Calculated properties

crystal	space group	case	functional	remark	result	measured
AgAlSiS4	I-4	at 600 K	DFT-r2SCAN	-	lattice thermal conductivity (κl) along [100] 1.3 W m-1 K-1; lattice thermal conductivity along [010] 1.3 W m-1 K-1; c-axis lattice thermal conductivity 1.3 W m-1 K-1	-
(110)-oriented Na₂Pd₂Sb surface	No. 15	-	DFT-r2SCAN	-	work function φ 2.68 eV	-
MnIn2TiO6	R3	-	r²SCAN+U	-	avg. on-site spring constant k of Mn 147 N/m; avg. on-site spring constant k of In 258 N/m; avg. on-site spring constant k of Ti 325 N/m; avg. on-site spring constant k of O 186 N/m	-
MnGaVO₄(AsO₄)	No. 1	-	DFT-HSE06	-	E_f -1.84 eV atom⁻¹	-
YZnSbO	No. 129	V_Y⁰ center, 32-atom cell, μi = μi(pure element)	DFT-HSE06	doubtful: it includes the strain energy of another functional's geometry	ΔEf 5.75 eV	-
Nb5Pd2	I4/mmm	-	DFT-r2SCAN	-	reflectivity for light of wavelength 450 nm 55 %; reflectivity for light of wavelength 550 nm 58 %; reflectivity for light of wavelength 633 nm 58 %; reflectivity for light of wavelength 650 nm 58 %	-
CaAlTaO5	P21/c	-	r²SCAN + SOC	-	spin-orbit-induced spin splitting in the valence band 0.00 meV; valence-band spin-splitting strength αv 0.00 eV Å; spin splitting ΔCB 0.00 meV; CB spin-splitting coefficient α 0.00 eV Å	-
Au₄InSnSb₂	No. 139	-	DFT-r2SCAN	-	ρλ figure of merit along the worst transport axis 10.6 ×10⁻¹⁶ Ω m²	-
BaRhAuBi₂	No. 11	-	r²SCAN+rVV10	-	reflectivity for light of wavelength 450 nm 41 %; reflectivity for light of wavelength 550 nm 48 %; reflectivity for light of wavelength 633 nm 53 %; reflectivity for light of wavelength 650 nm 53 %	-
RbCdRhBr₆	No. 149	-	r²SCAN+rVV10	-	rubidium electric field gradient (Vzz) -3.15 ×10²¹ V/m²; EFG asymmetry (Rb) 0.00; modulus of the rubidium nuclear quadrupole coupling e²Qq/h 10.2 MHz; frequency of the uppermost Rb NQR line 5.09 MHz; cadmium electric field gradient (Vzz) 2.56 ×10²¹ V/m²; EFG asymmetry (Cd) 0.00	-
HfZn4	Imma	-	DFT-r2SCAN	-	CIELAB lightness 80; a* value -3; yellowness (b*) 5; CIELAB chroma C* 6	-
tetragonal CHN	-	at a pressure of 4.5 GPa	rVV10	-	cell volume per atom 9.8 A^3/atom	-
Tl₂BrF₃	No. 12	-	DFT-HSE06	-	calculated direct gap Eg^dir 2.83 eV; calculated band gap with SOC 2.65 eV; calculated minimum vertical band gap in the presence of SOC 2.78 eV	-
Mn(H₂PO₄)₂·2H₂O	No. 14	-	r²SCAN+U+rVV10	-	maximum phonon wavenumber 3415 1/cm; zone-center wavenumber νLO of the highest longitudinal mode 3415 1/cm; mean vibrational frequency 926 1/cm; TD derived from the average phonon frequency 1776 K; width of the largest phonon bandgap 1127 1/cm; zero-point energy correction 172.1 meV/atom	-
RbNa₄AuP₂	No. 166	-	DFT-r2SCAN	-	hole eff. mass (directional harmonic avg.) 0.631 m_0	-
Co₃RhIr₄	No. 51	-	DFT-r2SCAN	-	DOS at EF with SOC 0.98 per eV per atom; cohesion energy calculated with SO coupling 5.54 eV atom⁻¹	-
PrIr₃B₂	No. 191	-	DFT-r2SCAN	-	absorption cross section per unit volume of a small sphere in water from 400 to 700 nm 13 μm²/μm³; absorption cross section per unit volume of a small sphere in water from 700 to 1350 nm 4.7 μm²/μm³	-
Sc12Co6In	Im-3	-	DFT-r2SCAN	metallic, and in good metals electrons carry most of the heat	K/G 1.80; longitudinal elastic wave velocity (vl) 5.32 km s⁻¹; transverse sound velocity 3.00 km s⁻¹; average sound velocity 3.34 km s⁻¹; Debye characteristic temperature 372 K; lower limit of lattice thermal conductivity 0.88 W m-1 K-1	-
SrSc₂O₄ (strontium scandate)	No. 62	Cl_O center, 4c position, (x, y, z) = (0.29, 0.25, 0.84)	r²SCAN with HSE06 band edges	further charges may be stable	ε(+1/0) − Ev 4.62 eV; Ec − ε(+1/0) 0.54 eV	-
monoclinic Nb₁₂WO₃₃	-	(100) in-plane biaxial strain of +1%	DFT-HSE06	-	cell volume per atom 13.9 A^3/atom	-
K₂Ca₂Ge₂O₇	No. 162	-	DFT-HSE06	-	calculated VBM–CBM gap 5.62 eV	-
NbSe₃(001)/FeSe₂(010) junction	-	-	r²SCAN+rVV10	-	shortest interatomic distance across the interface 2.52 Å	-
inverse perovskite Sc₃InN	-	uniaxial strain ε = +1.5% along [001]	DFT-PBEsol	doubtful: two programs disagree under PBEsol	optical extinction coefficient at a wavelength of 589 nm 2.918	-
TaVMoRh	No. 216	-	DFT (LDA)	-	E_f -0.23 eV atom⁻¹	-
ε-tantalum nitride	No. 189	-	DFT-r2SCAN	-	λ 0.12; percentage of the electron-phonon coupling constant λ from the three lowest branches 27 %; superconducting transition temperature 0.00 K; anisotropic superconducting transition temperature 0.00 K; phonon-enhanced Sommerfeld coefficient 0.43 mJ/(K² mol of formula units); sum of the spin-up and spin-down DOS at the Fermi energy 0.08 per eV per atom	superconducting temperature 1.8 K (ε, hexagonal)
Ga₄BAs₅	No. 160	uniaxial strain ε = -0.5% along [112̄0]	MACE-MPA-0 (machine-learned potential)	-	cell volume per atom 21.7 A^3/atom	-
Ra2SiO4	C2/c	-	DFT-r2SCAN	-	crystallographic density Dx 7.07 g/cm^3; decomposition energy ΔEd (compound minus competing phases) 78 meV/atom; atomization energy per atom 5.79 eV atom⁻¹	-
VIr₂Zn	No. 123	(001) in-plane biaxial strain of +2%	PET-OMat-S (machine-learned potential)	without LO-TO splitting	highest Γ-point phonon frequency 276 1/cm	-
TiTaMo₂	No. 123	Hf_Ta center, on 1 of 8 sublattice sites	DFT-PBEsol	-	substitution energy 0.56 eV	-
La₃Co₂Ga₂	No. 71	-	DFT-r2SCAN	-	cobalt electric field gradient (Vzz) -4.67 ×10²¹ V/m²; EFG asymmetry (Co) 0.69; modulus of the cobalt nuclear quadrupole coupling e²Qq/h 47.5 MHz; frequency of the uppermost Co NQR line 9.65 MHz; gallium electric field gradient (Vzz) -4.44 ×10²¹ V/m²; EFG asymmetry (Ga) 0.38	-
SrAl4O7	C2/c	O vacancy, site 4e at 0 0.47 0.25, in the growth that favours it most	r²SCAN with HSE06 band edges	further charges may be stable	defect formation energy at mid-gap 0.35 eV	-
Sc11Nb3O24	P1	-	DFT-r2SCAN	-	K0 183 GPa	-